Computed values

AgBiGe2O6 (C2/c) by r2SCAN shifted to the HSE06 gap with spin–orbit coupling -> absorption threshold for vertical transitions at α = 1 μm⁻¹ 3.64 eV, computed offset of the absorption onset above the band gap 0.17 eV, absorption threshold for vertical transitions at α = 10 μm⁻¹ 4.07 eV, optical absorption coefficient for vertical transitions at a wavelength of 589 nm 0.00 per μm, ideal solar cell efficiency for a 0.5 μm thick absorber with direct absorption only 0.7 %
Ru2HfSi (Fm-3m) by r2SCAN+rVV10 -> G-modulus 126 GPa, Young's modulus 323 GPa
Ca2GaBi4 (I4/mmm) by r2SCAN+rVV10 -> incompressibility 44 GPa
cadmium arsenate (Cd3(AsO4)2) (P2_1/c), O self-interstitial by r2SCAN with HSE06 band edges -> E_CBM - E(2+/1+) 3.00 eV, E(1+/0) - E_VBM 1.06 eV, E_CBM - E(1+/0) 2.44 eV, E(1−/2−) - E_VBM 2.39 eV, E_CBM - E(1−/2−) 1.11 eV